Simulation summary

RbMnScSe3 in Cmcm was studied in r2SCAN+rVV10, where its energy above hull equals 8 meV/atom, its cohesive energy equals 4.34 eV/atom and its density equals 4.42 g/cm³.
Within r²SCAN, Zn4B6O13 in I-43m (remark: signs depend on the cell's orientation) is found to have an electrons' part of the Pockels coefficient (r41) of -0.35 pm/V.